Computed values

## gallia (Ga2O3) [Pbcn, No. 60], substitutional Mg impurity at the Ga site (Mg(Ga))
r2SCAN with HSE06 band edges results
remark: further charges may be stable
full width at half maximum of the emission band at 300 K for electron capture at charge 0: 0.72 eV

## elemental silicon-I, conduction electrons
PBEsol on HSE06 bands results
remark: The power factor isn't converged with the carriers' mesh of wavevectors
drift mobility at 300 K: 1700 cm²/Vs
μ_w (300 K): 1900 cm²/Vs
diffusion constant at 300 K: 44 cm²/s
transport relaxation time τ at 300 K: 270 fs
percentage of resistivity due to acoustic-phonon scattering, rounded to the nearest 5 percent: 60
conductivity effective mass at 300 K: 0.28 m_e

## PtPd8Sb2 [Immm, No. 71]
r²SCAN results
mean atomic volume: 16.4 A^3/atom

## CaAgAu4In2 [R-3m]
r²SCAN results
Bader volume averaged over Ca sites: 13.4 Å^3
Bader volume averaged over Ag sites: 16.3 Å^3
Bader volume averaged over Au sites: 24.4 Å^3
Bader volume averaged over In sites: 18.5 Å^3